{"formula": "GaSiS3", "sg": "P-31m, trigonal", "xc": "r²SCAN+rVV10", "lattice thermal conductivity along a at 300 K by the Boltzmann equation in r2SCAN [W/(m K)]": 4.43, "lattice thermal conductivity along b at 300 K by the Boltzmann equation in r2SCAN [W/(m K)]": 4.43, "lattice thermal conductivity along c at 300 K by the Boltzmann equation in r2SCAN [W/(m K)]": 1.63, "free path beyond which half of the heat is carried at 300 K by the Boltzmann equation in r2SCAN [nm]": 53.3, "mean lattice thermal conductivity with one isotope of each element at 300 K by the Boltzmann equation in r2SCAN [W/(m K)]": 3.53, "share of the heat-carrying phonons' scattering that is by four-phonon collisions at 300 K by the Boltzmann equation in r2SCAN [%]": 6.5}
{"formula": "NiAuF6", "sg": "P-1", "xc": "DFT (r2SCAN)", "remark": "without scattering by spins", "lattice thermal conductivity along a at 300 K by the Boltzmann equation in r2SCAN [W/(m K)]": 5.52, "lattice thermal conductivity along b at 300 K by the Boltzmann equation in r2SCAN [W/(m K)]": 5.49, "lattice thermal conductivity along c at 300 K by the Boltzmann equation in r2SCAN [W/(m K)]": 7.32, "mean lattice thermal conductivity with one isotope of each element at 300 K by the Boltzmann equation in r2SCAN [W/(m K)]": 5.98, "lattice thermal conductivity in its best direction at 300 K by the Boltzmann equation in r2SCAN [W/(m K)]": 7.33}
{"formula": "delta-germanium disulphide", "xc": "r²SCAN+rVV10", "lattice thermal conductivity along a at 300 K by the Boltzmann equation in r2SCAN [W/(m K)]": 1.66, "lattice thermal conductivity along b at 300 K by the Boltzmann equation in r2SCAN [W/(m K)]": 1.66, "lattice thermal conductivity along c at 300 K by the Boltzmann equation in r2SCAN [W/(m K)]": 2.28, "free path beyond which half of the heat is carried at 300 K by the Boltzmann equation in r2SCAN [nm]": 32.2, "mean lattice thermal conductivity with one isotope of each element at 300 K by the Boltzmann equation in r2SCAN [W/(m K)]": 1.90, "share of the heat-carrying phonons' scattering that is by four-phonon collisions at 300 K by the Boltzmann equation in r2SCAN [%]": 11.0}
{"formula": "Al2SiTe", "sg": "I-42d, tetragonal", "xc": "DFT (r2SCAN)", "lattice thermal conductivity along a at 300 K by the Boltzmann equation in r2SCAN [W/(m K)]": 16.08, "lattice thermal conductivity along b at 300 K by the Boltzmann equation in r2SCAN [W/(m K)]": 16.08, "lattice thermal conductivity along c at 300 K by the Boltzmann equation in r2SCAN [W/(m K)]": 14.72, "free path beyond which half of the heat is carried at 300 K by the Boltzmann equation in r2SCAN [nm]": 182.1, "mean lattice thermal conductivity with one isotope of each element at 300 K by the Boltzmann equation in r2SCAN [W/(m K)]": 16.43, "share of the heat-carrying phonons' scattering that is by four-phonon collisions at 300 K by the Boltzmann equation in r2SCAN [%]": 7.7}
{"formula": "Ag2BeSiTe4", "sg": "I-4, tetragonal", "xc": "DFT (r2SCAN)", "lattice thermal conductivity along a at 300 K by the Boltzmann equation in r2SCAN [W/(m K)]": 1.65, "lattice thermal conductivity along b at 300 K by the Boltzmann equation in r2SCAN [W/(m K)]": 1.65, "lattice thermal conductivity along c at 300 K by the Boltzmann equation in r2SCAN [W/(m K)]": 1.39, "free path beyond which half of the heat is carried at 300 K by the Boltzmann equation in r2SCAN [nm]": 54.9, "mean lattice thermal conductivity with one isotope of each element at 300 K by the Boltzmann equation in r2SCAN [W/(m K)]": 1.58, "share of the heat-carrying phonons' scattering that is by four-phonon collisions at 300 K by the Boltzmann equation in r2SCAN [%]": 20.0}
{"formula": "Na2MgGeO4", "sg": "Pc, monoclinic", "xc": "DFT (r2SCAN)", "lattice thermal conductivity along a at 300 K by the Boltzmann equation in r2SCAN [W/(m K)]": 7.10, "lattice thermal conductivity along b at 300 K by the Boltzmann equation in r2SCAN [W/(m K)]": 6.23, "lattice thermal conductivity along c at 300 K by the Boltzmann equation in r2SCAN [W/(m K)]": 8.27, "free path beyond which half of the heat is carried at 300 K by the Boltzmann equation in r2SCAN [nm]": 52.7, "mean lattice thermal conductivity with one isotope of each element at 300 K by the Boltzmann equation in r2SCAN [W/(m K)]": 7.50, "share of the heat-carrying phonons' scattering that is by four-phonon collisions at 300 K by the Boltzmann equation in r2SCAN [%]": 7.8}
{"formula": "Sr5Ag2O8", "sg": "I4/mmm, tetragonal", "xc": "DFT (r2SCAN)", "lattice thermal conductivity along a at 300 K by the Boltzmann equation in r2SCAN [W/(m K)]": 4.24, "lattice thermal conductivity along b at 300 K by the Boltzmann equation in r2SCAN [W/(m K)]": 4.24, "lattice thermal conductivity along c at 300 K by the Boltzmann equation in r2SCAN [W/(m K)]": 4.99, "free path beyond which half of the heat is carried at 300 K by the Boltzmann equation in r2SCAN [nm]": 16.9, "mean lattice thermal conductivity with one isotope of each element at 300 K by the Boltzmann equation in r2SCAN [W/(m K)]": 4.50, "share of the heat-carrying phonons' scattering that is by four-phonon collisions at 300 K by the Boltzmann equation in r2SCAN [%]": 9.3}
{"formula": "galaxite (manganese(II) aluminate)", "xc": "DFT (r2SCAN)", "remark": "without scattering by spins", "lattice thermal conductivity along a at 300 K by the Boltzmann equation in r2SCAN [W/(m K)]": 17.30, "lattice thermal conductivity along b at 300 K by the Boltzmann equation in r2SCAN [W/(m K)]": 17.30, "lattice thermal conductivity along c at 300 K by the Boltzmann equation in r2SCAN [W/(m K)]": 17.30, "mean lattice thermal conductivity with one isotope of each element at 300 K by the Boltzmann equation in r2SCAN [W/(m K)]": 17.32, "lattice thermal conductivity in r2SCAN at 300 K in the best direction [W/(m K)]": 17.30}
{"formula": "Mg2Cd2Te3Se", "sg": "C2, monoclinic", "xc": "r²SCAN+rVV10", "lattice thermal conductivity along a at 300 K by the Boltzmann equation in r2SCAN [W/(m K)]": 3.90, "lattice thermal conductivity along b at 300 K by the Boltzmann equation in r2SCAN [W/(m K)]": 4.14, "lattice thermal conductivity along c at 300 K by the Boltzmann equation in r2SCAN [W/(m K)]": 3.86, "free path beyond which half of the heat is carried at 300 K by the Boltzmann equation in r2SCAN [nm]": 132.3, "mean lattice thermal conductivity with one isotope of each element at 300 K by the Boltzmann equation in r2SCAN [W/(m K)]": 4.09, "share of the heat-carrying phonons' scattering that is by four-phonon collisions at 300 K by the Boltzmann equation in r2SCAN [%]": 19.1}
{"formula": "CdSnSbP", "sg": "Cc, monoclinic", "xc": "DFT (r2SCAN)", "lattice thermal conductivity along a at 300 K by the Boltzmann equation in r2SCAN [W/(m K)]": 6.55, "lattice thermal conductivity along b at 300 K by the Boltzmann equation in r2SCAN [W/(m K)]": 5.97, "lattice thermal conductivity along c at 300 K by the Boltzmann equation in r2SCAN [W/(m K)]": 6.32, "free path beyond which half of the heat is carried at 300 K by the Boltzmann equation in r2SCAN [nm]": 204.7, "mean lattice thermal conductivity with one isotope of each element at 300 K by the Boltzmann equation in r2SCAN [W/(m K)]": 6.54, "share of the heat-carrying phonons' scattering that is by four-phonon collisions at 300 K by the Boltzmann equation in r2SCAN [%]": 13.9}
{"formula": "Ag2GaAlTe4", "sg": "I-4, tetragonal", "xc": "DFT (r2SCAN)", "lattice thermal conductivity along a at 300 K by the Boltzmann equation in r2SCAN [W/(m K)]": 1.69, "lattice thermal conductivity along b at 300 K by the Boltzmann equation in r2SCAN [W/(m K)]": 1.69, "lattice thermal conductivity along c at 300 K by the Boltzmann equation in r2SCAN [W/(m K)]": 1.62, "free path beyond which half of the heat is carried at 300 K by the Boltzmann equation in r2SCAN [nm]": 74.2, "mean lattice thermal conductivity with one isotope of each element at 300 K by the Boltzmann equation in r2SCAN [W/(m K)]": 1.67, "share of the heat-carrying phonons' scattering that is by four-phonon collisions at 300 K by the Boltzmann equation in r2SCAN [%]": 24.0}
{"formula": "ZnAlPS", "sg": "R3m, rhombohedral", "xc": "DFT (r2SCAN)", "lattice thermal conductivity along a at 300 K by the Boltzmann equation in r2SCAN [W/(m K)]": 22.66, "lattice thermal conductivity along b at 300 K by the Boltzmann equation in r2SCAN [W/(m K)]": 22.66, "lattice thermal conductivity along c at 300 K by the Boltzmann equation in r2SCAN [W/(m K)]": 19.44, "free path beyond which half of the heat is carried at 300 K by the Boltzmann equation in r2SCAN [nm]": 159.5, "mean lattice thermal conductivity with one isotope of each element at 300 K by the Boltzmann equation in r2SCAN [W/(m K)]": 22.41, "share of the heat-carrying phonons' scattering that is by four-phonon collisions at 300 K by the Boltzmann equation in r2SCAN [%]": 8.3}